DFT results

Formula  Space group  Theory  Cell volume [Å³]  Number of formula units Z  Volume per atom [Å³]
FeSi-type RuSi  P213  PBE  106.2  4  13.27